First-principles data

Q: What does DFT (r2SCAN) give for LaPd₃Ga (Imma, #74)?
A: The magnitude of the Ga quadrupole coupling constant is 40.8 MHz and the highest pure quadrupole resonance frequency of gallium is 20.4 MHz.